rock-salt YN in Fm-3m, no. 225 | DFT (r2SCAN) | net moment: 0.00 μB/atom
triclinic Fe3TiO5 in P1, no. 1 | r2SCAN+U | net moment: 0.89 μB/atom
rhombohedral MgSiF6 in R-3, no. 148 | r2SCAN+rVV10 | net moment: 0.00 μB/atom
orthorhombic Tm3Cu4Si4 in Immm, no. 71 | DFT (r2SCAN) (remark: 4f moments left out) | net moment: 0.00 μB/atom
Mg2PbXe in R-3m | DFT (r2SCAN) | net moment: 0.00 μB/atom
Cs2NbSCl5 in I4mm | DFT (PBE) | net moment: 0.00 μB/atom
tetragonal KAgMoS4 in I-4, no. 82 | DFT (r2SCAN) | net moment: 0.00 μB/atom
trigonal La3PI2 in P3m1, no. 156 | r2SCAN+rVV10 | net moment: 0.00 μB/atom
tetragonal BeH2 in I-42d, no. 122 | DFT (r2SCAN) | net moment: 0.00 μB/atom
tetragonal ThZrTe2 in P4/mmm, no. 123 | r2SCAN+rVV10 | net moment: 0.00 μB/atom
hexagonal ScHfAl in P63/mmc, no. 194 | DFT (r2SCAN) | net moment: 0.00 μB/atom
trigonal Y2CBr2 in P-3m1, no. 164 | r2SCAN+rVV10 | net moment: 0.00 μB/atom